First-principles data

CeBN2 [P-1] | DFT-r2SCAN | net spin moment: 0.25 μB/atom